{"compound": "rhombohedral Li2ScGaCl6 (lithium scandium gallium chloride)", "space_group": "No. 146", "method": "r²SCAN", "electron density-of-states effective mass [m₀]": 13, "NC (300 K) [per cm³]": 1.2e+21, "ΔE to next CB [eV]": 0.02, "hole effective mass [m₀]": 4.4, "hole DOS mass mdh [m₀]": 5.0, "valence-band effective DOS at 300 K [per cm³]": 2.8e+20}
{"compound": "orthorhombic CsLiNpSe3 (cesium lithium neptunium selenide)", "space_group": "No. 63", "method": "r2SCAN+rVV10", "electron density-of-states effective mass [m₀]": 4.6, "NC (300 K) [per cm³]": 2.5e+20, "energy separation to the next conduction band of the same spin [eV]": 0.04, "energy offset to the CBM of the other spin channel [eV]": 0.95, "hole effective mass [m₀]": 2.7, "hole DOS mass mdh [m₀]": 3.4}
{"compound": "MgV3O8", "space_group": "Cm", "method": "r2SCAN+U", "electron density-of-states effective mass [m₀]": 3.6, "NC (300 K) [per cm³]": 1.7e+20, "energy separation to the next conduction band of the same spin [eV]": 0.47, "energy offset to the CBM of the other spin channel [eV]": 0.19, "hole effective mass [m₀]": 6.2, "hole DOS mass mdh [m₀]": 9.1}
{"compound": "CsCuVCl6", "space_group": "C2", "method": "r2SCAN+U+rVV10", "electron density-of-states effective mass [m₀]": 7.0, "NC (300 K) [per cm³]": 4.6e+20, "energy separation to the next conduction band of the same spin [eV]": 0.51, "energy offset to the CBM of the other spin channel [eV]": 1.81, "hole effective mass [m₀]": 24, "hole DOS mass mdh [m₀]": 10}
{"compound": "orthorhombic SrCa3Mn3TiO12", "space_group": "No. 38", "method": "r2SCAN+U", "electron density-of-states effective mass [m₀]": 1.2, "NC (300 K) [per cm³]": 3.4e+19, "energy separation to the next conduction band of the same spin [eV]": 0.03, "hole effective mass [m₀]": 1.8, "hole DOS mass mdh [m₀]": 4.7, "valence-band effective DOS at 300 K [per cm³]": 2.6e+20}
{"compound": "tetragonal TaO(PO4)", "space_group": "No. 85", "method": "r²SCAN", "electron density-of-states effective mass [m₀]": 3.7, "NC (300 K) [per cm³]": 1.8e+20, "ΔE to next CB [eV]": 0.00, "hole effective mass [m₀]": 2.3, "hole DOS mass mdh [m₀]": 7.1, "valence-band effective DOS at 300 K [per cm³]": 4.8e+20}
{"compound": "monoclinic PaIBr6", "space_group": "No. 12", "method": "r2SCAN+rVV10", "electron density-of-states effective mass [m₀]": 5.4, "NC (300 K) [per cm³]": 3.2e+20, "ΔE to next CB [eV]": 0.13, "hole effective mass [m₀]": 4.8, "hole DOS mass mdh [m₀]": 7.8, "valence-band effective DOS at 300 K [per cm³]": 5.5e+20}
{"compound": "monoclinic Na2TiSe3 (sodium titanium selenide)", "space_group": "No. 11", "method": "r²SCAN", "electron density-of-states effective mass [m₀]": 4.7, "NC (300 K) [per cm³]": 2.6e+20, "ΔE to next CB [eV]": 0.05, "hole effective mass [m₀]": 0.87, "hole DOS mass mdh [m₀]": 1.4, "valence-band effective DOS at 300 K [per cm³]": 4.3e+19}
{"compound": "monoclinic Rb2YBiO4 (rubidium yttrium bismuth oxide)", "space_group": "No. 10", "method": "r²SCAN", "electron density-of-states effective mass [m₀]": 1.1, "NC (300 K) [per cm³]": 3.1e+19, "ΔE to next CB [eV]": 1.48, "hole effective mass [m₀]": 0.95, "hole DOS mass mdh [m₀]": 1.1, "valence-band effective DOS at 300 K [per cm³]": 3.1e+19}
{"compound": "monoclinic Cs5S2F", "space_group": "No. 15", "method": "r2SCAN+rVV10", "electron density-of-states effective mass [m₀]": 0.37, "NC (300 K) [per cm³]": 5.6e+18, "ΔE to next CB [eV]": 0.50, "hole effective mass [m₀]": 6.9, "hole DOS mass mdh [m₀]": 6.8, "valence-band effective DOS at 300 K [per cm³]": 4.5e+20}
{"compound": "monoclinic Sr2Zn3(PO4)2(TeO3)2", "space_group": "No. 14", "method": "r²SCAN", "electron density-of-states effective mass [m₀]": 1.6, "NC (300 K) [per cm³]": 4.9e+19, "ΔE to next CB [eV]": 0.01, "hole effective mass [m₀]": 11, "hole DOS mass mdh [m₀]": 15, "valence-band effective DOS at 300 K [per cm³]": 1.5e+21}
{"compound": "rhombohedral RbRhSeS", "space_group": "No. 160", "method": "r²SCAN", "electron density-of-states effective mass [m₀]": 1.4, "NC (300 K) [per cm³]": 4.2e+19, "ΔE to next CB [eV]": 0.94, "hole effective mass [m₀]": 1.3, "hole DOS mass mdh [m₀]": 5.1, "valence-band effective DOS at 300 K [per cm³]": 2.9e+20}
{"compound": "tetragonal La2Pt2O5 (lanthanum platinum oxide)", "space_group": "No. 84", "method": "r²SCAN", "electron density-of-states effective mass [m₀]": 1.3, "NC (300 K) [per cm³]": 3.6e+19, "ΔE to next CB [eV]": 0.67, "hole effective mass [m₀]": 5.0, "hole DOS mass mdh [m₀]": 7.7, "valence-band effective DOS at 300 K [per cm³]": 5.4e+20}
{"compound": "tetragonal Cu2MoTe4 (copper molybdenum telluride)", "space_group": "No. 121", "method": "r2SCAN+rVV10", "electron density-of-states effective mass [m₀]": 1.5, "NC (300 K) [per cm³]": 4.7e+19, "ΔE to next CB [eV]": 0.01, "hole effective mass [m₀]": 0.64, "hole DOS mass mdh [m₀]": 1.3, "valence-band effective DOS at 300 K [per cm³]": 3.6e+19}
{"compound": "tetragonal Ca8AuSb5 (calcium gold antimonide)", "space_group": "No. 82", "method": "r2SCAN+rVV10", "electron density-of-states effective mass [m₀]": 5.4, "NC (300 K) [per cm³]": 3.2e+20, "ΔE to next CB [eV]": 0.16, "hole effective mass [m₀]": 0.89, "hole DOS mass mdh [m₀]": 2.1, "valence-band effective DOS at 300 K [per cm³]": 7.7e+19}
{"compound": "melilite-type Eu2Be2SiO7", "method": "r²SCAN", "electron density-of-states effective mass [m₀]": 5.7, "NC (300 K) [per cm³]": 3.5e+20, "energy separation to the next conduction band of the same spin [eV]": 0.00, "energy offset to the CBM of the other spin channel [eV]": 3.92, "hole effective mass [m₀]": 3.3, "hole DOS mass mdh [m₀]": 1.9}
{"compound": "triclinic Fe2InSnO6 (iron indium tin oxide)", "space_group": "No. 1", "method": "r2SCAN+U", "electron density-of-states effective mass [m₀]": 0.22, "NC (300 K) [per cm³]": 2.6e+18, "energy separation to the next conduction band of the same spin [eV]": 0.26, "energy offset to the CBM of the other spin channel [eV]": 0.06, "hole effective mass [m₀]": 25, "hole DOS mass mdh [m₀]": 14}
{"compound": "hexagonal Na3La9O3(BO3)8", "space_group": "No. 189", "method": "r²SCAN", "electron density-of-states effective mass [m₀]": 1.4, "NC (300 K) [per cm³]": 4.3e+19, "ΔE to next CB [eV]": 0.28, "hole effective mass [m₀]": 2.8, "hole DOS mass mdh [m₀]": 3.7, "valence-band effective DOS at 300 K [per cm³]": 1.8e+20}
{"compound": "d-type KCuF3", "method": "r²SCAN", "electron density-of-states effective mass [m₀]": 7.8, "NC (300 K) [per cm³]": 5.5e+20, "energy separation to the next conduction band of the same spin [eV]": 0.00, "hole effective mass [m₀]": 2.9, "hole DOS mass mdh [m₀]": 9.0, "valence-band effective DOS at 300 K [per cm³]": 6.8e+20}
{"compound": "trigonal AgGaP2Se6", "space_group": "No. 163", "method": "r2SCAN+rVV10", "electron density-of-states effective mass [m₀]": 0.23, "NC (300 K) [per cm³]": 2.7e+18, "ΔE to next CB [eV]": 0.78, "hole effective mass [m₀]": 1.6, "hole DOS mass mdh [m₀]": 5.1, "valence-band effective DOS at 300 K [per cm³]": 2.9e+20}
{"compound": "rhombohedral BiScF6 (bismuth scandium fluoride)", "space_group": "No. 148", "method": "r²SCAN", "electron density-of-states effective mass [m₀]": 2.3, "NC (300 K) [per cm³]": 9e+19, "ΔE to next CB [eV]": 0.11, "hole effective mass [m₀]": 1.4, "hole DOS mass mdh [m₀]": 1.4, "valence-band effective DOS at 300 K [per cm³]": 4.4e+19}
{"compound": "monoclinic C11H14O8", "space_group": "No. 4", "method": "r2SCAN+rVV10", "electron density-of-states effective mass [m₀]": 6.2, "NC (300 K) [per cm³]": 3.9e+20, "ΔE to next CB [eV]": 0.00, "hole effective mass [m₀]": 7.6, "hole DOS mass mdh [m₀]": 8.9, "valence-band effective DOS at 300 K [per cm³]": 6.7e+20}
{"compound": "orthorhombic Cs-Na-Pd-Bi compound CsNaPdBi2", "space_group": "No. 63", "method": "r2SCAN+rVV10", "electron density-of-states effective mass [m₀]": 0.96, "NC (300 K) [per cm³]": 2.4e+19, "ΔE to next CB [eV]": 0.12, "hole effective mass [m₀]": 0.74, "hole DOS mass mdh [m₀]": 2.2, "valence-band effective DOS at 300 K [per cm³]": 8.4e+19}
{"compound": "La2PdTe3", "space_group": "Pnma", "method": "r2SCAN+rVV10", "electron density-of-states effective mass [m₀]": 1.1, "NC (300 K) [per cm³]": 3.1e+19, "ΔE to next CB [eV]": 0.00, "hole effective mass [m₀]": 0.53, "hole DOS mass mdh [m₀]": 0.97, "valence-band effective DOS at 300 K [per cm³]": 2.4e+19}
{"compound": "C14H17BrN2", "space_group": "P21", "method": "r2SCAN+rVV10", "electron density-of-states effective mass [m₀]": 3.2, "NC (300 K) [per cm³]": 1.4e+20, "ΔE to next CB [eV]": 0.13, "hole effective mass [m₀]": 6.6, "hole DOS mass mdh [m₀]": 6.6, "valence-band effective DOS at 300 K [per cm³]": 4.2e+20}
{"compound": "tetragonal Ca8P5Cl", "space_group": "No. 82", "method": "r²SCAN", "electron density-of-states effective mass [m₀]": 2.5, "NC (300 K) [per cm³]": 9.7e+19, "ΔE to next CB [eV]": 0.05, "hole effective mass [m₀]": 0.78, "hole DOS mass mdh [m₀]": 1.3, "valence-band effective DOS at 300 K [per cm³]": 3.6e+19}
{"compound": "C4H5N2O3P", "space_group": "P21/c", "method": "r2SCAN+rVV10", "electron density-of-states effective mass [m₀]": 3.3, "NC (300 K) [per cm³]": 1.5e+20, "ΔE to next CB [eV]": 0.00, "hole effective mass [m₀]": 4.3, "hole DOS mass mdh [m₀]": 6.9, "valence-band effective DOS at 300 K [per cm³]": 4.6e+20}
{"compound": "monoclinic Ti7Br16 (titanium bromide)", "space_group": "No. 14", "method": "r2SCAN+U+rVV10", "electron density-of-states effective mass [m₀]": 8.2, "NC (300 K) [per cm³]": 5.9e+20, "energy separation to the next conduction band of the same spin [eV]": 0.00, "energy offset to the CBM of the other spin channel [eV]": 1.16, "hole effective mass [m₀]": 7.8, "hole DOS mass mdh [m₀]": 8.7}
{"compound": "triclinic C8H8Cu3Na2O16", "space_group": "No. 2", "method": "r2SCAN+rVV10", "electron density-of-states effective mass [m₀]": 16, "NC (300 K) [per cm³]": 1.6e+21, "energy separation to the next conduction band of the same spin [eV]": 0.00, "hole DOS mass mdh [m₀]": 15, "valence-band effective DOS at 300 K [per cm³]": 1.5e+21, "energy offset ΔE to the next same-spin valence band [eV]": 0.05}
{"compound": "trigonal CsRb2Br3 (cesium rubidium bromide)", "space_group": "No. 164", "method": "r2SCAN+rVV10", "electron density-of-states effective mass [m₀]": 0.38, "NC (300 K) [per cm³]": 5.9e+18, "ΔE to next CB [eV]": 1.28, "hole effective mass [m₀]": 3.5, "hole DOS mass mdh [m₀]": 6.9, "valence-band effective DOS at 300 K [per cm³]": 4.5e+20}
{"compound": "rhombohedral Li4Y3NpSe8 (lithium yttrium neptunium selenide)", "space_group": "No. 166", "method": "r²SCAN", "electron density-of-states effective mass [m₀]": 0.96, "NC (300 K) [per cm³]": 2.4e+19, "energy separation to the next conduction band of the same spin [eV]": 0.00, "hole effective mass [m₀]": 2.9, "hole DOS mass mdh [m₀]": 7.7, "valence-band effective DOS at 300 K [per cm³]": 5.4e+20}
{"compound": "monoclinic Cs3Sc2NpTe6 (cesium scandium neptunium telluride)", "space_group": "No. 12", "method": "r2SCAN+rVV10", "electron density-of-states effective mass [m₀]": 1.1, "NC (300 K) [per cm³]": 2.9e+19, "energy separation to the next conduction band of the same spin [eV]": 0.03, "hole effective mass [m₀]": 1.3, "hole DOS mass mdh [m₀]": 1.4, "valence-band effective DOS at 300 K [per cm³]": 3.9e+19}